DFT results

Compound	Symmetry	System	Functional	Result
Co₆Sc₃Si₂	Im3̄m, cubic	-	DFT (r2SCAN)	magnetic moment on the scandium atom -0.17 μB; magnetic moment on the cobalt atom 1.31 μB
Al₂GeMn₃	Cmmm, orthorhombic	-	DFT (r2SCAN)	d ln μ/d ln V of the magnetic moment μ 0.88; bulk modulus B 103 GPa
AgTe₂Y	P2₁2₁2₁, orthorhombic	-	vdW-DF2	enthalpy of formation -0.95 eV per atom
KPaPuS₄	Imma, orthorhombic	-	r²SCAN+rVV10	net magnetic moment μ 0.86 μB per atom
F₂NbO₈TaZr₂	P2, monoclinic	(001)-plane biaxial strain: +2.25%	OFR2	volume per atom 13.6 Å^3/atom
La₃SbSe₆(1 1 1)	Cmc2₁, orthorhombic	La-terminated, with Se beneath, from the bulk band edges	r²SCAN+rVV10	CBM depth below vacuum 3.69 eV
InNSc₂	P6₃/mmc, hexagonal	Mgᵢ center	DFT (r2SCAN)	binding energy E_b of one inserted Mg atom -2.36 eV; voltage on addition of one Mg atom -1.18 V; ΔV_rel(Mg_i) 20.2 Å3; net cell magnetic moment change ΔM for one added Mg atom 0.00 μB
Ag₂HfS₃	C2/m, monoclinic	-	DFT (r2SCAN)	convex hull distance ΔE_hull 58 meV per atom; cohesive energy per atom 4.40 eV per atom; mass density 6.81 g/cm3; formation enthalpy with spin-orbit coupling -0.902 eV per atom